With LAK, we obtain for orthorhombic AlNaSi [No. 62] a mass density of 2.24 g/cc and a decomposition energy ΔE_d (compound minus competing phases) of 24 meV per atom. With DFT (PBEsol), we obtain for Cu3Au-type SnNi3 a density of states within about 0.2 eV of the Fermi energy of 0.700 states/eV per atom, a Fermi-surface average of v_F of 1.506 10⁵ m/s, a Hill shear modulus of 88.62 GPa, an E_Hill of 230.0 GPa, an elastic stiffness c11 of 275.2 GPa and an elastic stiffness c12 of 146.4 GPa. With rev-vdW-DF2, we obtain for cubic Zn3Ti [No. 225] a calculated band-gap energy of 0.00 eV. Calculations on a 2D sheet of ZrHfSeS3O2 (under an in-plane biaxial strain of -2%) with DFT (PBE) (remark: doubtful) yield an EA of 4.09 eV.